First-principles data

Compound; Symmetry; Functional; Remark; Result; expt.
Sc4MgRh5; #123; r2SCAN meta-GGA; -; "energy above hull 9 meV/atom; cohesive energy 5.49 eV/atom; states at Fermi level 0.26 per eV per atom; unenhanced Sommerfeld coefficient 6.2 mJ/(mol K²); density 7.38 g/cm³"; -
La2Ni4Sn3Ge; #115; r2SCAN meta-GGA; -; "energy above hull 33 meV/atom; cohesive energy 4.59 eV/atom; states at Fermi level 0.65 per eV per atom; unenhanced Sommerfeld coefficient 15.3 mJ/(mol K²); density 7.99 g/cm³; formation energy with spin-orbit coupling -0.577 eV/atom"; -
TiNiPt6; #123; r2SCAN meta-GGA; -; "energy above hull 0.0 meV/atom; cohesive energy 5.96 eV/atom; states at Fermi level 0.95 per eV per atom; unenhanced Sommerfeld coefficient 17.92 mJ/(mol K²); density 18.05 g/cm³; formation energy with spin-orbit coupling -0.514 eV/atom"; -
CaCu; #194; r2SCAN+rVV10; -; "energy above hull 13 meV/atom; cohesive energy 3.24 eV/atom; states at Fermi level 0.50 per eV per atom; unenhanced Sommerfeld coefficient 2.36 mJ/(mol K²); density 3.29 g/cm³"; CaCu (α, Pnma): density 3.52 g/cm³ (X-ray diffraction)
Rb3LiMn2Cl9; #164; r2SCAN+U+rVV10; -; "energy above hull 2 meV/atom; states at Fermi level 0.14 per eV per atom; unenhanced Sommerfeld coefficient 4.8 mJ/(mol K²); density 3.15 g/cm³"; -
VPd12Ga3; P4/mmm; r2SCAN meta-GGA; -; "energy above hull 31 meV/atom; cohesive energy 4.32 eV/atom; states at Fermi level 0.74 per eV per atom; unenhanced Sommerfeld coefficient 27.8 mJ/(mol K²); density 10.92 g/cm³"; -
TiPt9Cu2; #123; r2SCAN meta-GGA; -; "energy above hull 17 meV/atom; cohesive energy 5.71 eV/atom; states at Fermi level 1.07 per eV per atom; unenhanced Sommerfeld coefficient 30.4 mJ/(mol K²); density 18.26 g/cm³; formation energy with spin-orbit coupling -0.392 eV/atom"; -
Y3Ag2Au; #164; r2SCAN meta-GGA; -; "energy above hull 4 meV/atom; cohesive energy 4.12 eV/atom; states at Fermi level 0.59 per eV per atom; unenhanced Sommerfeld coefficient 8.34 mJ/(mol K²); density 8.01 g/cm³; formation energy with spin-orbit coupling -0.545 eV/atom"; -
Cu3Sb2; #72; r2SCAN meta-GGA; -; "energy above hull 87 meV/atom; cohesive energy 3.27 eV/atom; states at Fermi level 0.40 per eV per atom; unenhanced Sommerfeld coefficient 4.75 mJ/(mol K²); density 8.06 g/cm³; formation energy with spin-orbit coupling 0.089 eV/atom"; -
TbPtSn; #189; r2SCAN meta-GGA; 4f levels left out; "energy above hull 0.0 meV/atom; states at Fermi level 0.29 per eV per atom; unenhanced Sommerfeld coefficient 2.04 mJ/(mol K²); density 12.06 g/cm³; formation energy with spin-orbit coupling -1.181 eV/atom"; -
Ru2GaGe; #225; r2SCAN meta-GGA; -; "energy above hull 1 meV/atom; cohesive energy 5.13 eV/atom; states at Fermi level 0.48 per eV per atom; unenhanced Sommerfeld coefficient 4.48 mJ/(mol K²); density 10.61 g/cm³"; -
FeAlGe; #107; r2SCAN meta-GGA; -; "energy above hull 122 meV/atom; cohesive energy 4.09 eV/atom; states at Fermi level 0.23 per eV per atom; unenhanced Sommerfeld coefficient 1.62 mJ/(mol K²); density 6.57 g/cm³"; -
TiTaWIr; #216; r2SCAN meta-GGA; -; "energy above hull 38 meV/atom; cohesive energy 7.45 eV/atom; states at Fermi level 0.21 per eV per atom; unenhanced Sommerfeld coefficient 1.92 mJ/(mol K²); density 15.91 g/cm³; formation energy with spin-orbit coupling -0.520 eV/atom"; -
ScNi4Zn2; I4/mmm; r2SCAN meta-GGA; -; "energy above hull 104 meV/atom; cohesive energy 3.91 eV/atom; states at Fermi level 0.66 per eV per atom; unenhanced Sommerfeld coefficient 10.85 mJ/(mol K²); density 7.67 g/cm³"; -
Ni12In3Sb; #123; r2SCAN meta-GGA; -; "energy above hull 57 meV/atom; cohesive energy 4.16 eV/atom; states at Fermi level 0.65 per eV per atom; unenhanced Sommerfeld coefficient 24.6 mJ/(mol K²); density 9.64 g/cm³; formation energy with spin-orbit coupling -0.065 eV/atom"; -
Ca2ScNi7P3; #119; r2SCAN meta-GGA; -; "energy above hull 40 meV/atom; cohesive energy 4.65 eV/atom; states at Fermi level 0.49 per eV per atom; unenhanced Sommerfeld coefficient 15.1 mJ/(mol K²); density 5.67 g/cm³"; -
Nb2BSb; P63/mmc; r2SCAN meta-GGA; -; "energy above hull 75 meV/atom; cohesive energy 5.93 eV/atom; states at Fermi level 0.32 per eV per atom; unenhanced Sommerfeld coefficient 3.00 mJ/(mol K²); density 8.01 g/cm³; formation energy with spin-orbit coupling -0.529 eV/atom"; -
Mg2AgAu4In; #166; r2SCAN meta-GGA; -; "energy above hull 20 meV/atom; cohesive energy 3.18 eV/atom; states at Fermi level 0.25 per eV per atom; unenhanced Sommerfeld coefficient 4.72 mJ/(mol K²); density 12.21 g/cm³; formation energy with spin-orbit coupling -0.386 eV/atom"; -
LaTiSi; #129; r2SCAN meta-GGA; -; "energy above hull 23 meV/atom; cohesive energy 5.07 eV/atom; states at Fermi level 0.50 per eV per atom; unenhanced Sommerfeld coefficient 3.54 mJ/(mol K²); density 5.09 g/cm³"; -
ZrRhAl5; #123; r2SCAN meta-GGA; -; "energy above hull 6 meV/atom; cohesive energy 4.84 eV/atom; states at Fermi level 0.28 per eV per atom; unenhanced Sommerfeld coefficient 4.55 mJ/(mol K²); density 4.64 g/cm³"; -
ZrPdAg; #194; r2SCAN meta-GGA; -; "energy above hull 49 meV/atom; cohesive energy 4.64 eV/atom; states at Fermi level 0.63 per eV per atom; unenhanced Sommerfeld coefficient 4.44 mJ/(mol K²); density 9.35 g/cm³"; -
MnFeSi2; #225; r2SCAN meta-GGA; -; "energy above hull 131 meV/atom; cohesive energy 4.51 eV/atom; states at Fermi level 0.56 per eV per atom; unenhanced Sommerfeld coefficient 5.24 mJ/(mol K²); density 6.70 g/cm³"; -
FeRh5In4; #123; r2SCAN meta-GGA; -; "energy above hull 5 meV/atom; cohesive energy 4.60 eV/atom; states at Fermi level 0.35 per eV per atom; unenhanced Sommerfeld coefficient 8.2 mJ/(mol K²); density 10.79 g/cm³"; -
Sc4Ir2Zn; #166; r2SCAN meta-GGA; -; "energy above hull 15 meV/atom; cohesive energy 5.35 eV/atom; states at Fermi level 0.67 per eV per atom; unenhanced Sommerfeld coefficient 11.06 mJ/(mol K²); density 7.87 g/cm³; formation energy with spin-orbit coupling -0.801 eV/atom"; -
Pd4AgAu5; P4/mmm; r2SCAN meta-GGA; -; "energy above hull 31 meV/atom; cohesive energy 3.73 eV/atom; states at Fermi level 0.32 per eV per atom; unenhanced Sommerfeld coefficient 7.6 mJ/(mol K²); density 15.25 g/cm³; formation energy with spin-orbit coupling -0.091 eV/atom"; -
LaIr6Ge4; #187; r2SCAN meta-GGA; -; "energy above hull 0.0 meV/atom; cohesive energy 6.19 eV/atom; states at Fermi level 0.32 per eV per atom; unenhanced Sommerfeld coefficient 8.2 mJ/(mol K²); density 14.94 g/cm³; formation energy with spin-orbit coupling -0.512 eV/atom"; -
Mg6CuAg; I4/mmm; r2SCAN meta-GGA; -; "energy above hull 48 meV/atom; cohesive energy 2.18 eV/atom; states at Fermi level 0.29 per eV per atom; unenhanced Sommerfeld coefficient 5.44 mJ/(mol K²); density 3.38 g/cm³"; -
VMn; Pm-3m; r2SCAN meta-GGA; -; "energy above hull 0.0 meV/atom; cohesive energy 4.17 eV/atom; states at Fermi level 0.62 per eV per atom; unenhanced Sommerfeld coefficient 2.94 mJ/(mol K²); density 6.68 g/cm³"; -
Hf3Al; #194; r2SCAN meta-GGA; -; "energy above hull 18 meV/atom; cohesive energy 5.91 eV/atom; states at Fermi level 0.53 per eV per atom; unenhanced Sommerfeld coefficient 4.96 mJ/(mol K²); density 11.52 g/cm³; formation energy with spin-orbit coupling -0.242 eV/atom"; -
Sr2ZrNbO6; #225; r2SCAN meta-GGA; -; "energy above hull 49 meV/atom; cohesive energy 6.57 eV/atom; states at Fermi level 0.22 per eV per atom; unenhanced Sommerfeld coefficient 5.2 mJ/(mol K²); density 5.52 g/cm³"; -
RbRuOsO6; Imma; r2SCAN meta-GGA; -; "energy above hull 26 meV/atom; cohesive energy 4.88 eV/atom; states at Fermi level 0.22 per eV per atom; unenhanced Sommerfeld coefficient 4.59 mJ/(mol K²); density 6.09 g/cm³; formation energy with spin-orbit coupling -1.308 eV/atom"; -
ScRuIn2; #63; r2SCAN meta-GGA; -; "energy above hull 66 meV/atom; cohesive energy 4.16 eV/atom; states at Fermi level 0.41 per eV per atom; unenhanced Sommerfeld coefficient 3.88 mJ/(mol K²); density 7.88 g/cm³"; -